Simulation summary

Hf16N15 in Im-3m, No. 229 / r²SCAN, for the best-conducting or the mean polarisation (remark: above a zero of ε1 at 3.65 eV that is too damped to count) / lowest plasmon energy (best-conducting or mean polarization): 19.06 eV
Rb3BiPu2Se6 in C2/m, No. 12 / hybrid DFT (HSE06) / calculated bandgap: 2.7 eV
C18H16CdN14O2 in P-1, No. 2 / r²SCAN+rVV10 / DOS effective mass md* of the conduction band: 7.6 m_0 / effective conduction band density of states (300 K): 5.2e+20 per cm³ / energy separation to the next conduction band: 0.12 eV / hole effective mass mp*: 4.4 m_0 / DOS effective mass m*_DOS (holes): 4.5 m_0 / hole effective density of states (Nv) at room temperature: 2.4e+20 per cm³
CuZn3W4O16 in P2, No. 3 / DFT (r2SCAN) / DOS effective mass md* of the conduction band: 3.0 m_0 / effective conduction band density of states (300 K): 1.3e+20 per cm³ / gap to the next-higher conduction band in the same spin channel: 1.64 eV / exchange splitting between the conduction band minima of the two spin channels: 1.67 eV / hole effective mass mp*: 5.8 m_0 / DOS effective mass m*_DOS (holes): 3.2 m_0
monoclinic gallium oxide, Li-Zn pair (Li_Ga–Zn_Ga) / PBE0 (remark: the host may rearrange around Li_Ga–Zn_Ga(+1)) / pairing energy ((Li_Ga–Zn_Ga)^• formed from Li_Ga^• + Zn_Ga^×, positive means attraction): 1.06 eV
aluminum oxychloride (AlOCl) in Pca21, No. 29 / r²SCAN+rVV10 / upper limit of the phonon spectrum: 848 cm^-1 / highest zone-center longitudinal optical phonon frequency: 848 cm^-1 / mean phonon frequency: 380 cm^-1 / Debye temperature from the mean phonon frequency: 728 K / maximum phonon gap width Δω_max: 55 cm^-1 / zero-point energy: 70.6 meV per atom
Ag2Al2SeS3 in C2, No. 5, Al monovacancy, in the growth that favours it most / r²SCAN with HSE06 band edges / formation energy at the VBM for charge state +2: 1.94 eV / formation energy at the VBM for charge state +1: 2.20 eV / formation energy at the VBM for charge state 0: 3.03 eV / formation energy at the VBM for charge state -2: 5.65 eV / formation energy at the VBM for charge state -3: 7.66 eV
SrCaZnBi2 in Cmc21, at 300 K / r²SCAN+rVV10 / median MFP of heat-carrying phonons: 20 nm / median heat-carrier speed: 1.6 km/s / median τ of heat-carrying phonons: 13 ps
a-Sn0.51Zn0.22W0.2Ga0.07O1.94 / r²SCAN+rVV10 (remark: a learned potential made the glass) / Born effective charge averaged over Ga atoms: 3.27 e / Born effective charge averaged over O atoms: -2.03 e / Born effective charge averaged over Sn atoms: 4.20 e / Born effective charge averaged over W atoms: 5.44 e / Born effective charge averaged over Zn atoms: 2.27 e
Ba4Zn2Bi3Sb in Cm, No. 8 / PET-OMat-S (machine-learned potential) / VRH shear modulus G: 14.47 GPa / isotropic Young's modulus in the Voigt–Reuss–Hill (VRH) scheme: 36.99 GPa / Γ-point frequency of the computational cell's topmost phonon branch: 128.8 cm^-1 / mixing energy relative to Ba2ZnBi2 and Ba2ZnSb2 in the Cmc21 structure: -0.426 meV per atom / Poisson's ratio (Voigt–Reuss–Hill average): 0.278 / polycrystalline longitudinal elastic wave velocity vl: 2.783 km/s
TiCu2Al2 in I4/mmm / hybrid DFT (HSE06) / formation energy per atom: -0.2 eV per atom
Cr3Rh3Ir2 in Immm, No. 71 / DFT (r2SCAN) / λ_dip (reflectance): 510 nm / reflectance at the dip minimum: 62 %
amorphous scandium-oxygen (40 at.% Sc and 60 at.% O), Ga dopant on a Sc site, mean over sites / hybrid DFT (HSE06) (remark: this method missed its lab check; a learned potential made the glass; only 3 of 6 sites gave a value) / vertical defect level above Ev, charge state -1 to -2: 5.53 eV / Ec − E_vert(-1→-2): -0.03 eV
HfTi3Ga2 in Pmc21 / DFT (r2SCAN) / V/N: 18 Å3/atom
Ba3Co10O17 in R-3m, No. 166 / r²SCAN+U / formation energy per atom: -1.6 eV per atom
Ho2Zn(SO4)2(TeO3)2 in P-1, No. 2 / DFT (r2SCAN) / elastic tensor component C44: 40.9 GPa / elastic tensor component C55: 42.1 GPa / elastic tensor component C66: 27.6 GPa / elastic tensor component C14: 6.8 GPa / elastic tensor component C15: -9.3 GPa / elastic tensor component C16: 16.8 GPa
Ag2HgPbTe4 in I-42m, No. 121 / PET-OMat-S (machine-learned potential) / C44: 14.78 GPa / Poisson's ratio (Voigt–Reuss–Hill average): 0.371 / polycrystalline longitudinal elastic wave velocity vl: 2.708 km/s / S-wave velocity of the polycrystalline material: 1.226 km/s / Debye temperature from elastic wave velocities: 124.8 K
Bi2OSe2 in Cmc21, No. 36, on the lattice of Bi2OS2 / DFT (PBEsol) / calculated bandgap: 0.9 eV
Pb2(CO3)(S2O3) in Pnma / r²SCAN shifted to the HSE06 gap / zero-frequency electronic refractive index: 2.07 / ion-clamped dielectric constant: 4.29 / n at 589 nm: 2.14 / Δn(λ → ∞): 0.118 / birefringence value (Δn) at λ = 589 nm: 0.140 / V-number: 23
RhIr4Al5 in P4/mmm / DFT (r2SCAN) / main component Vzz of the EFG tensor at Rh: 0.92 ×10²¹ V/m² / quadrupole asymmetry parameter for rhodium: 0.00
LaMgAuGa2 in Imm2, No. 44 / DFT (r2SCAN) / shortest Au–Ga distance: 2.56 Å / shortest Mg–Au distance: 2.65 Å / shortest Ga–Ga bond length: 2.67 Å / shortest La–Ga distance: 3.28 Å
InGa3AlAs3Sb2 in Cm / MACE-MPA-0+D3(BJ) (machine-learned potential) / bulk modulus K: 59 GPa
MnZr2S4 in Cm, No. 8 / DFT (r2SCAN) / elastic tensor component C44: 41.3 GPa / elastic tensor component C55: 27.4 GPa / elastic tensor component C66: 15.8 GPa / elastic tensor component C15: -1.3 GPa / elastic tensor component C25: 1.9 GPa / elastic tensor component C35: -18.6 GPa
Hf2CoIr in P4/mmm, No. 123 / DFT (r2SCAN) / μ0M: 0.28 T / spin polarization P at the Fermi energy: 51 %
amorphous silicon yttrium aluminum oxynitride (Si0.58Y0.37Al0.05O1.415N0.25) / r²SCAN+rVV10 (remark: a learned potential made the glass; this method failed its lab check; its conductivities tend to be low) / harmonic (Allen-Feldman) thermal conductivity at 600 K: 0.925 W/mK
Eu2CuGe4O12 in P-1 / r²SCAN+U / hull distance: 29 meV per atom / D_calc: 5.45 g/cm³
beryllium aluminum silicate (Be3Al2Si6O18) in P6/mcc, No. 192 / SCAN / bulk modulus K: 188 GPa [experiment: bulk modulus = 181 GPa (beryl, 298 K, adiabatic, Voigt-Reuss-Hill average)]
Ba4GaAl3 in Pmm2, No. 25 / DFT (r2SCAN) / DOS at the Fermi level: 0.80 per eV per atom
LaFBrI in R3m, No. 160 / rVV10 (remark: doubtful) / conduction-band effective mass: 1.94 m_0
gold (Au), (1 1 0) slab, top layer Au, then Au / DFT (r2SCAN) / isotropic part of the surface stress tensor (positive for tension): 1.4 N/m
Mg3Pd in P63/mmc, No. 194 / DFT (r2SCAN) / net spin moment: 0.0 μB per atom
BaPd(010) grown on BaSiF6(10-10) / r²SCAN+rVV10 / shortest interatomic distance across the interface: 2.79 Å / potential step due to the interface dipole: 0.10 eV